Compound, Symmetry, Theory, Mismatch between the occupied Ni d states and those of Pd [eV]
ZrNiSi, "Pnma, no. 62", r2SCAN, 0.57